First-principles data

Crystal  Space group  Theory  Volumetric expansion from zero-point vibrations relative to the static lattice [% of volume]  Equilibrium volume at room temperature [Å3/atom]  ρ(300 K) [g/cm3]  Static-lattice bulk modulus [GPa]  Bulk modulus K at T = 0 K [GPa]  Bulk modulus K at room temperature [GPa]  expt.
Zr5ZnSb3  P63/mcm  r2SCAN meta-GGA  0.32  21.17  7.73  121  120  117  -
InCu$_2$Ho$_2$  P4/mbm, #127  r2SCAN meta-GGA  0.33  20.76  9.15  80  79  77  -
GaTi$_2$N  P6$_3$/mmc, #194  r2SCAN meta-GGA  0.62  13.03  5.72  171  167  164  density = 5.73 g/cm³ (hexagonal, from lattice parameters), bulk modulus = 189 GPa (hexagonal, fit to compression data up to about 50 GPa)